{"compound": "Ra2AuP", "space_group": "Fm-3m", "system": "temperature: 600, bands: hse06, carriers: electrons, doping: 19", "method": "AMSET without the carriers' screening of phonons (r2SCAN's bands fitted to HSE06's, with spin-orbit coupling)", "Seebeck coefficient calculated with AMSET at 600 K and an electron concentration of 10¹⁹ cm⁻³ [uV/K]": -335, "maximum n-type power factor at 600 K (AMSET) [μW/(cm K²)]": 45.4, "peak n-type thermoelectric power factor S²σ at 600 K along the most favorable axis, from AMSET [μW/(cm K²)]": 45.4, "AMSET n-type PF_best/PF_worst at 600 K and the optimal doping for the best axis": 1.0, "peak n-type ZT at 600 K with an assumed lattice thermal conductivity": 1.32}